Computed values

crystal & symmetry & case & theory & m*$_{DOS}$ (holes, G0W0) [m₀] \\
\hline
ordered Mg$_{0.5}$Zn$_{0.5}$As & Pca2$_1$ & start: r²SCAN, carriers: holes & G₀W₀@r2SCAN, with spin-orbit coupling where it matters, at 300 K & 0.38 \\
CaSc$_2$O$_4$ (calcium scandium oxide) & Pnma & - & G₀W₀@r2SCAN, with spin-orbit coupling where it matters, at 300 K & 2.73 \\
ScInTe3 & Cmc21 & - & G₀W₀@r2SCAN, with spin-orbit coupling where it matters, at 300 K & 0.56 \\